Computed values

Calculations on CdKRbO$_2$ (I4mm, no. 107) with PET-MAD-S 1.6 (machine-learned potential) yield a volume of the conventional unit cell (Z = 2) of 226.2 Å³ and a volume per atom of 22.62 Å³.

Calculations on B27-TiB with PET-OMat-S (machine-learned potential) yield a volume of the conventional unit cell of 85.46 Å³ and a number of atoms in the cell of 8.

With r²SCAN, we obtain for ScBeCu$_3$Te$_4$ (P$\bar{4}$3m, no. 215) a volume of the conventional unit cell (9 atoms) of 213.8 Å³.

Calculations on delta-ZrH2 (Fm-3m) with DFT-LDA yield a volume of the conventional unit cell (Z = 4) of 106.5 Å³.

Calculations on Ni5CuGa4 (P4/mmm) with MACE-MPA-0 (machine-learned potential) yield a volume of the conventional unit cell (10 atoms) of 121.9 Å³ and a volume per atom of 12.19 Å³.

With r²SCAN+rVV10, we obtain for OsW$_2$B$_2$ (Pnnm, no. 58) a volume of the conventional unit cell (Z = 4) of 221.8 Å³.

With r²SCAN+rVV10, we obtain for Sn$_2$CdBeAs$_4$ (I$\bar{4}$, no. 82) a volume of the conventional unit cell (Z = 2) of 397.0 Å³ and a volume per atom of 24.81 Å³.

Calculations on Zr2ZnAl3 (R-3m) with PET-MAD-S 1.6 (machine-learned potential) yield a volume of the conventional unit cell (hexagonal axes) of 308.2 Å³, a number of formula units Z of 3 and a volume per atom of 17.12 Å³.

Calculations on PdNiGeSi (Pm, no. 6) with PET-OMat-S (machine-learned potential) yield a volume of the conventional unit cell of 114.6 Å³ and a number of formula units Z of 2.

Calculations on Mg$_2$S$_2$O$_4$ (P$\bar{1}$, no. 2) with r²SCAN+rVV10 yield a volume of the conventional unit cell of 1067 Å³, a number of formula units Z of 10 and a volume per atom of 13.34 Å³.

Calculations on Ti$_3$ZrSi$_2$ (Fmm2, no. 42) with r²SCAN yield a volume of the conventional unit cell of 395.0 Å³, a number of formula units Z of 4 and a volume per atom of 16.46 Å³.

Calculations on NaCuH2O2 (C2) with r²SCAN yield a volume of the conventional unit cell of 133.8 Å³, a number of atoms in the cell of 12 and a volume per atom of 11.15 Å³.

Calculations on CdSb$_2$O$_6$ (P4$_2$/mnm, no. 136) with r²SCAN yield a volume of the conventional unit cell (18 atoms) of 220.9 Å³.

With r²SCAN, we obtain for Al$_2$SrSe$_4$ (Fddd, no. 70) a volume of the conventional unit cell (Z = 32) of 6050 Å³.

With r²SCAN+rVV10, we obtain for WBS$_4$ (P2$_1$, no. 4) a volume of the conventional unit cell of 934.1 Å³, a number of atoms in the cell of 48 and a volume per atom of 19.46 Å³.

Calculations on Ir$_3$Nb (Pm$\bar{3}$m, no. 221) with HSE yield a volume of the conventional unit cell of 58.60 Å³ and a number of atoms in the cell of 4.